Computed values

r2SCAN+rVV10 run on As2S in P21/m finished: ΔEf = -0.04 eV atom⁻¹
DFT (r2SCAN) run on zinc gold vanadium oxide ZnAuVO₄ in I4̄, No. 82 finished: ΔEf = -1.58 eV atom⁻¹
DFT (r2SCAN) run on Y2PtZn in Fm-3m finished: ΔEf = -0.84 eV atom⁻¹
PET-OMAD-S (machine-learned potential) run on ordered Ga₀.₅In₀.₅P in P4̄m2, No. 115 finished: ΔEf = -0.28 eV atom⁻¹
DFT (r2SCAN) run on rock-salt InSe in Fm-3m finished: ΔEf = -0.55 eV atom⁻¹ [observed: InSe (phase not stated): formation enthalpy -118 kJ/mol (powder, 298.15 K, uncertainty 13 kJ/mol, auxiliary data not documented, oxygen combustion calorimetry)]
DFT (PBEsol) run on TiW₂ intermetallic in I4/mmm, No. 139 finished: ΔEf = -0.06 eV atom⁻¹
DFT (r2SCAN) run on ordered Cd₀.₅Zn₀.₅S in I4̄2d, No. 122 finished: ΔEf = -0.89 eV atom⁻¹
r2SCAN+U+rVV10 run on tungsten(III) chloride in P6₃/mcm, No. 193 finished: ΔEf = -1.05 eV atom⁻¹
DFT (r2SCAN) run on Li5ReO6 in C2/m finished: ΔEf = -2.15 eV atom⁻¹
DFT (r2SCAN) run on Fe₂Co₂RhIr₃ intermetallic in P6̄m2, No. 187 finished: ΔEf = -0.03 eV atom⁻¹
r2SCAN+rVV10 run on KNb(BO₃)₂ in R3̄, No. 148 finished: ΔEf = -2.71 eV atom⁻¹
r2SCAN+D4 run on Bi₂PtTeSe₄ in P3m1, No. 156 finished: ΔEf = -0.40 eV atom⁻¹